Crystal  Symmetry  Method  Formation energy [eV per atom]
MgDy$_2$S$_3$  P$\bar{3}$m1, No. 164  r²SCAN  -2.14
Ti$_4$N$_3$  Cmmm, No. 65  PET-OMAD-S (machine-learned potential)  -1.82